DFT results

Sr1.5Ba1.5V2O8 (space group R-3m), random alloy
functional: DFT (r2SCAN)
ΔEf: -3.13 eV per atom

Ca5UN4 (space group C2/m)
functional: DFT (r2SCAN)
ΔEf: -1.18 eV per atom

BaMg9Zn3 (space group C2/m, monoclinic)
functional: DFT (r2SCAN)
ΔEf: -0.09 eV per atom

Rb2PbZnF6 (space group Fm-3m, cubic)
functional: DFT (r2SCAN)
ΔEf: -2.76 eV per atom

ordered Hg0.75Cd0.25S0.25Se0.75 (space group R3m, rhombohedral)
functional: r2SCAN+SOC
remark: doubtful: it includes the strain energy of another functional's geometry
ΔEf: -0.25 eV per atom

ordered Mg0.5Hg0.5PbP2 (space group I-4, tetragonal)
functional: PET-MAD-S 1.6 (machine-learned potential)
ΔEf: -0.02 eV per atom

RbTbSe2 (space group R-3m, rhombohedral)
functional: PBE+D3
ΔEf: -1.77 eV per atom

NiPtSi2 (space group Pmn21, orthorhombic)
functional: hybrid DFT (HSE06)
ΔEf: -0.65 eV per atom

Ca2IrPt3Si4 (space group P-4m2, tetragonal)
functional: DFT (r2SCAN)
ΔEf: -1.02 eV per atom

Mg5BeS3Se3 (space group P3m1, trigonal)
functional: MS1
remark: doubtful: it includes the strain energy of another functional's geometry
ΔEf: -1.35 eV per atom

C4H14Cl2N2S2Te (space group P-1, triclinic)
functional: r2SCAN+rVV10
ΔEf: -0.33 eV per atom

Re2IrNi3Ga2 (space group P-4m2, tetragonal)
functional: DFT (PBEsol)
ΔEf: 0.00 eV per atom